Simulation summary

Within r2SCAN meta-GGA, orthorhombic Ti3GeO8 [C222] (temperature: 600 K) is found to have a phonon thermal conductivity along the a axis of 6.4 W m⁻¹ K⁻¹, a lattice thermal conductivity along the b axis of 4.4 W m⁻¹ K⁻¹ and a c-axis lattice thermal conductivity of 6.3 W m⁻¹ K⁻¹.
orthorhombic Sr18NiTi6Ge2O36 [Fmmm] was studied in r2SCAN, of the electrons alone, at long wavelengths, where its refractive index (RI) equals 2.166 and its birefringence equals 0.105.
When unstrained HfO2 (monoclinic, P21/c) is measured, the highest zone-centre phonon is 774 cm⁻¹ (highest Raman-active mode, Raman spectroscopy). Within r2SCAN meta-GGA, orthorhombic HfO2 [Pmn2_1] (+2.25% [100]/[010] shear strain) (remark: without LO-TO splitting) is found to have a highest optical phonon frequency at Γ of 692 cm-1.
orthorhombic BaYCuS3 [Cmcm] was studied in r2SCAN meta-GGA, where its mean longitudinal optical phonon energy equals 31 meV.
Within r2SCAN meta-GGA, trigonal BiRhSbO6 [P-31c] is found to have an average Bader charge of Bi of 2.13 e, an average Bader charge of Rh of 1.62 e, an average Bader charge of Sb of 3.01 e and an average Bader charge of O of -1.13 e.
Within r2SCAN meta-GGA, monoclinic ScZr4Zn [C2/c] is found to have a scandium 3d density of states at the Fermi energy per eV per scandium atom of 0.82, a zirconium 4d density of states at the Fermi energy per eV per zirconium atom of 1.02 and a zinc 3d density of states at the Fermi energy per eV per zinc atom of 0.020.
P21/m TaS3(10-2) on I4/mcm Hf2Si(101) was studied in r2SCAN+rVV10, where its work of separation equals 2.31 J/m2, its minimum interfacial distance equals 2.18 Å and its contact potential difference V_CPD equals 1.24 eV.
tetragonal Y5CoRh4 [P4/mmm] was studied in r2SCAN meta-GGA, where its modulus of elasticity in shear equals 41.2 GPa, its elastic modulus (E) equals 109 GPa, its Poisson ratio equals 0.33, its density ρ equals 7.64 g/cc, its bulk modulus B equals 106 GPa and its universal elastic anisotropy index equals 0.03.
As measured, CrSi2 (P6222) has a density of 4910 kg/m³ (C40). C40 CrSi2 [P6_222] was studied in r2SCAN meta-GGA, where its density ρ equals 5.17 g/cc, its formation energy ΔEcp relative to the most competing phases equals 21 meV atom⁻¹ and its cohesive energy equals 4.52 eV atom⁻¹.
Within r2SCAN meta-GGA, HfS [P63/mmc] is found to have a formation energy from the elements of -1.57 eV atom⁻¹.
rhombohedral K3LiZr3S8 [R-3m] was studied in r2SCAN meta-GGA, where its energy above the convex hull equals 28 meV atom⁻¹, its cohesive energy equals 4.72 eV atom⁻¹ and its density ρ equals 2.98 g/cc.
The (001) surface of C12H16AgBF4N4O2 [P-4] (ending in 2 H over 2 H, 2 C, 2 H (out of H2N2), C2O, 2 H, 2 C, 2 N (out of H2N2), 2 F and AgB, from the bulk band edges) was studied in r2SCAN+rVV10, where its E_vac − E_VBM equals 4.01 eV.